Simulation summary

Within r2SCAN, 99Ru Mössbauer spectroscopy of cubic ZnRuNiTa (F4̄3m) is found to have a δ(Ru) relative to metallic Ru of -0.06 mm/s and an electric quadrupole interaction parameter eQV_zz for ruthenium of 0.00 mm/s.